When tetragonal AgZn₂InS₄ in I4̄2m is calculated with r2SCAN, the first moment of the normalized silver partial phonon density of states is 74 1/cm, the first moment of the normalized zinc partial phonon density of states is 141 1/cm, the first moment of the normalized indium partial phonon density of states is 127 1/cm and the first moment of the normalized sulfur partial phonon density of states is 262 1/cm. We ran r2SCAN on orthorhombic ZnInON in Pca2₁ and found that its first moment of the normalized zinc partial phonon density of states is 177 1/cm, its first moment of the normalized indium partial phonon density of states is 160 1/cm, its first moment of the normalized oxygen partial phonon density of states is 413 1/cm and its first moment of the normalized nitrogen partial phonon density of states is 533 1/cm. We ran r²SCAN+rVV10 on hexagonal Rb₃OI in P6₃/mmc and found that its first moment of the normalized rubidium partial phonon density of states is 71 1/cm, its first moment of the normalized oxygen partial phonon density of states is 247 1/cm and its first moment of the normalized iodine partial phonon density of states is 49 1/cm. We ran r2SCAN on Tm2Sn2O7 in Fd-3m and found that its first moment of the normalized thulium partial phonon density of states is 115 1/cm, its first moment of the normalized tin partial phonon density of states is 226 1/cm and its first moment of the normalized oxygen partial phonon density of states is 445 1/cm. We ran r2SCAN on orthorhombic EuDy₂S₄ in Pnma and found that its first moment of the normalized europium partial phonon density of states is 80 1/cm, its first moment of the normalized dysprosium partial phonon density of states is 107 1/cm and its first moment of the normalized sulfur partial phonon density of states is 227 1/cm. We ran r2SCAN on hexagonal YbHg₃ in P6₃/mmc and found that its first moment of the normalized ytterbium partial phonon density of states is 68 1/cm and its first moment of the normalized mercury partial phonon density of states is 55 1/cm. When trigonal Eu₂H₃Cl in P3̄m1 is calculated with r2SCAN, the average phonon wavenumber is 482 1/cm, the Debye temperature from the mean lattice vibrational frequency is 925 K, the max. phononic bandgap width is 319 1/cm, the zero-point energy is 89.6 meV atom⁻¹ and the isochoric specific heat capacity (298 K) is 0.281 J g⁻¹ K⁻¹. We ran r2SCAN on corundum-type Mg₄Nb₂O₉ and found that its first moment of the normalized magnesium partial phonon density of states is 318 1/cm, its first moment of the normalized niobium partial phonon density of states is 257 1/cm and its first moment of the normalized oxygen partial phonon density of states is 453 1/cm. We ran r2SCAN on BaFe2OS2 in Pmmn and found that its first moment of the normalized barium partial phonon density of states is 93 1/cm, its first moment of the normalized iron partial phonon density of states is 182 1/cm, its first moment of the normalized oxygen partial phonon density of states is 379 1/cm and its first moment of the normalized sulfur partial phonon density of states is 235 1/cm. We ran r2SCAN on BaCaCuO3 in C2/m and found that its first moment of the normalized barium partial phonon density of states is 114 1/cm, its first moment of the normalized calcium partial phonon density of states is 209 1/cm, its first moment of the normalized copper partial phonon density of states is 221 1/cm and its first moment of the normalized oxygen partial phonon density of states is 344 1/cm. We ran r2SCAN on orthorhombic K₂SnO₂ in P2₁2₁2₁ and found that its first moment of the normalized potassium partial phonon density of states is 124 1/cm, its first moment of the normalized tin partial phonon density of states is 145 1/cm and its first moment of the normalized oxygen partial phonon density of states is 344 1/cm. When rhombohedral Ge₅Te₆ in R3̄m is calculated with r²SCAN+rVV10, the first moment of the normalized germanium partial phonon density of states is 112 1/cm and the first moment of the normalized tellurium partial phonon density of states is 96 1/cm. We ran r2SCAN on cubic Pt₂In₂O₇ in Fd3̄m and found that its first moment of the normalized platinum partial phonon density of states is 213 1/cm, its first moment of the normalized indium partial phonon density of states is 154 1/cm and its first moment of the normalized oxygen partial phonon density of states is 505 1/cm. When tetragonal CaSiP₂ in P4₁2₁2 is calculated with r2SCAN, the first moment of the normalized calcium partial phonon density of states is 155 1/cm, the first moment of the normalized silicon partial phonon density of states is 347 1/cm and the first moment of the normalized phosphorus partial phonon density of states is 269 1/cm. When CdAs2 in Pna21 is calculated with r²SCAN+rVV10, the first moment of the normalized cadmium partial phonon density of states is 100 1/cm and the first moment of the normalized arsenic partial phonon density of states is 174 1/cm. We ran r²SCAN+U on tetragonal BiCrSnO₆ in P4₂nm and found that its first moment of the normalized bismuth partial phonon density of states is 160 1/cm, its first moment of the normalized chromium partial phonon density of states is 306 1/cm, its first moment of the normalized tin partial phonon density of states is 208 1/cm and its first moment of the normalized oxygen partial phonon density of states is 447 1/cm.